Compound & Symmetry & Method & Result \\
\hline
Cl$_6$PbRbTb & P$\bar{3}$1c & r²SCAN+rVV10 & hole mass (in the ab plane) 12 m_e; hole mass (along c) 19 m_e \\
Mg$_2$MnO$_6$Pu & R3 & r²SCAN+U & hole mass (in the ab plane) 5.8 m_e; hole mass (along c) 4.2 m_e \\
BGaNa$_2$Se$_4$ & I$\bar{4}$ & r²SCAN & hole mass (in the ab plane) 0.81 m_e; hole mass (along c) 0.33 m_e \\
triclinic rubidium niobate & - & r²SCAN & hole mass (at 9° from a) 2.3 m_e; hole mass (at 15° from [111]) 11 m_e \\
Ba2CeAg5S6 & C2/m & r²SCAN & hole mass (along b) 46 m_e \\
Br$_2$ClTl & Pnna & r²SCAN+rVV10 & hole mass (along b) 2.8 m_e; hole mass (along a) 4.5 m_e; hole mass (along c) 5.2 m_e \\
CuFeBr2Cl2 & C2 & r²SCAN+U+rVV10 & hole mass (at 22° from the normal to the ab plane) 4.8 m_e; hole mass (along b) 20 m_e; hole mass (at 4° from [10−1]) 20 m_e \\
AgCu2TaSe4 & P-42m & r²SCAN+rVV10 & hole mass (in the ab plane) 1.1 m_e; hole mass (along c) 0.52 m_e \\
O$_4$WY & Cmmm & r²SCAN+U & hole mass (along c) 0.50 m_e; hole mass (along b) 7.2 m_e \\
Mo$_4$Na$_5$O$_{16}$Tb & I4$_1$/a & r²SCAN & hole mass (in the ab plane) 12 m_e; hole mass (along c) 12 m_e \\
Dy$_3$ErS$_8$Tl$_4$ & R$\bar{3}$m & r²SCAN+rVV10 & hole mass (in the ab plane) 0.61 m_e; hole mass (along c) 0.20 m_e \\
CrF$_6$In$_2$Zn & I4/mmm & r²SCAN+U & hole mass (in the ab plane) 6.0 m_e; hole mass (along c) 1.6 m_e \\
TmLiSiO4 & Pnma & r²SCAN & hole mass (along b) 1.4 m_e; hole mass (along c) 11 m_e \\
BrSe$_2$Tl$_5$ & I4/mcm & r²SCAN+rVV10 & hole mass (in the ab plane) 0.38 m_e; hole mass (along c) 0.16 m_e \\
Cs$_2$O$_6$Rb$_3$Re & C2/m & r²SCAN & hole mass (along [101]) 4.7 m_e; hole mass (along [10−1]) 10 m_e; hole mass (along b) 19 m_e \\
SbPoCl & P63mc & r²SCAN+rVV10 & hole mass (in the ab plane) 0.45 m_e; hole mass (along c) 0.18 m_e \\
F$_{11}$Hf$_2$La & Ibam & r²SCAN & hole mass (along b) 7.2 m_e; hole mass (along a) 12 m_e; hole mass (along c) 13 m_e \\
CrTcO4Cl & P-1 & r²SCAN+U & hole mass (at 16° from [1−11]) 3.5 m_e; hole mass (at 17° from [111]) 10 m_e; hole mass (at 13° from [10−1]) 21 m_e \\
AuBrCl$_3$Fe & P1 & r²SCAN+U+rVV10 & hole mass (at 9° from b) 2.1 m_e; hole mass (at 12° from the normal to the bc plane) 3.0 m_e; hole mass (at 24° from [10−1]) 3.8 m_e \\
H$_2$O$_{10}$SSb$_4$ & Pca2$_1$ & r²SCAN & hole mass (along b) 1.5 m_e; hole mass (along a) 1.7 m_e; hole mass (along c) 46 m_e \\
Ca$_6$Te$_5$ & C2/m & r²SCAN+rVV10 & hole mass (at 6° from [101]) 1.1 m_e; hole mass (along b) 6.2 m_e; hole mass (at 6° from [10−1]) 7.2 m_e \\
Cl$_2$LaNpO$_2$ & P4mm & r²SCAN & hole mass (in the ab plane) 7.2 m_e \\
HgRbSe & Pmm2 & r²SCAN+rVV10 & hole mass (along c) 1.6 m_e; hole mass (along b) 1.8 m_e; hole mass (along a) 1.9 m_e \\
AlI$_4$LiO$_{12}$ & P$\bar{1}$ & r²SCAN+rVV10 & hole mass (at 26° from the normal to the bc plane) 3.2 m_e; hole mass (at 20° from c) 4.8 m_e; hole mass (at 18° from b) 6.0 m_e \\
Ba$_3$Nb$_4$O$_{15}$Ti & P4bm & r²SCAN & hole mass (along c) 1.2 m_e \\
K$_3$Pu$_2$Se$_6$Tl & C2/m & r²SCAN+rVV10 & hole mass (at 11° from a) 1.6 m_e; hole mass (along b) 2.5 m_e; hole mass (at 11° from the normal to the ab plane) 12 m_e \\
F$_7$Mg$_2$Tl$_3$ & I4/mmm & r²SCAN & hole mass (in the ab plane) 0.99 m_e \\
CaCl$_4$InRb & I4mm & r²SCAN+rVV10 & hole mass (in the ab plane) 1.3 m_e; hole mass (along c) 15 m_e \\
Cl$_4$CsCuK & P2$_1$/m & r²SCAN+rVV10 & hole mass (along b) 0.96 m_e; hole mass (at 13° from the normal to the bc plane) 17 m_e; hole mass (at 13° from c) 34 m_e \\
Br$_2$CdI$_2$Pb & C2/m & r²SCAN+rVV10 & hole mass (at 6° from c) 0.64 m_e; hole mass (along b) 1.5 m_e; hole mass (at 6° from the normal to the bc plane) 1.7 m_e \\
Tl2Zn(SO4)2·6H2O & P21/c & r²SCAN & hole mass (at 19° from [101]) 6.3 m_e; hole mass (at 3° from [10−1]) 7.5 m_e; hole mass (along b) 9.7 m_e \\
Br$_3$ClPdRb$_2$ & Amm2 & r²SCAN+rVV10 & hole mass (along a) 2.2 m_e; hole mass (along c) 34 m_e; hole mass (along b) 39 m_e \\